DFT results

Formula; Symmetry; System; Functional; Remark; Hole mass (harmonic mean over directions) [m_e]
CsRbAg2SSe; Amm2; -; DFT-PBEsol; doubtful; 1.233
C16H30Si2; P-1; at 0.5 GPa; r2SCAN+D4; -; 2.811